Computed values

| crystal | space group | theory | result |
|---|---|---|---|
| Cd4As5P3 | P2 | GGA-PBEsol | mean linear expansion coefficient α at 300 K 7.727 ppm/°C; Grüneisen γ(300 K) 0.649; heat capacity C_p at 300 K 279.6 J/(mol K); entropy S at T = 298.15 K 434.4 J/(mol K) |
| Zn4Rh4Ba3 | I-43m | r²SCAN | distance to the convex hull 0.0 meV per atom; cohesive energy E_c 3.49 eV per atom; D(E_F) 0.07 per eV per atom; γ_band 1.8 mJ/(mol K²); volumetric mass density 7.36 g/cc |
| Cr2CoIr8 | C2/m | r²SCAN | distance to the convex hull 75 meV per atom; cohesive energy E_c 6.36 eV per atom; D(E_F) 0.72 per eV per atom; γ_band 18.6 mJ/(mol K²); volumetric mass density 18.73 g/cc; spin-orbit-corrected formation energy per atom -0.117 eV per atom |
| Nb2CrTiC4 | C2/m | PBEsol+DMFT | electronic specific-heat coefficient γ 22.048 mJ/(mol K²) |
| ZnPt4Sr2As3 | P-4m2 | r²SCAN | distance to the convex hull 95 meV per atom; cohesive energy E_c 4.48 eV per atom; D(E_F) 0.43 per eV per atom; γ_band 10.1 mJ/(mol K²); volumetric mass density 10.47 g/cc; spin-orbit-corrected formation energy per atom -0.816 eV per atom |
| EuBaF4 | I41/amd | r2SCAN, quasi-harmonic to first order, at constant pressure, with the electrons' part, if any | r2SCAN-calculated heat capacity Cp at 300 K 142.8 J/(mol K) |
| NiIr2Si2 | P-3m1 | PBEsol+DMFT | electronic specific-heat coefficient γ 8.320 mJ/(mol K²) |
| AgNiSnS4 | Imma | r²SCAN | distance to the convex hull 47 meV per atom; cohesive energy E_c 3.61 eV per atom; D(E_F) 0.26 per eV per atom; γ_band 4.34 mJ/(mol K²); volumetric mass density 4.96 g/cc; spin-orbit-corrected formation energy per atom -0.381 eV per atom |